First-principles data

crystal, space group, system, functional, remark, magnetic moment per atom [μ_B/atom], lab value
orthorhombic GdFeO3, -, -, r2SCAN, the magnetic order is undecided, 0.0, "saturation moment per atom 0.0098 μB (orthoferrite, in a saturating field, weak ferromagnetic moment of canted antiferromagnet)"
BaIrF6, R-3m, "+3% uniaxial strain along [11-20], other dimensions held", PBEsol, -, 0.1, -
Fe4Ga3Si, Im-3m, -, MS2, -, 0.7, -
FeNiB, Pnma, -, r2SCAN, -, 0.9, -
K3CeY2Se6, C2/m, -, r²SCAN+rVV10, -, 0.1, -
TiWCo6, Fm-3m, -, r2SCAN, -, 0.5, -
SrRuPb2O6, P21/c, -, AM05, -, 0.2, -
NpI5, P-1, -, r²SCAN+rVV10, -, 0.0, -